the study of adsorption in HSE06 (starting from r2SCAN's structures) gives the (0 1 0) TiNiLa$_{2}$O$_{6}$ surface in P2$_{1}$/c an energy of hydrogen adsorption with the Heyd–Scuseria–Ernzerhof (HSE06) functional of -0.24 eV.

the study of adsorption in HSE06 (starting from r2SCAN's structures) gives the (0 0 1) AlW$_{2}$Ta surface in P4/nmm an energy of hydrogen adsorption with the Heyd–Scuseria–Ernzerhof (HSE06) functional of -0.34 eV.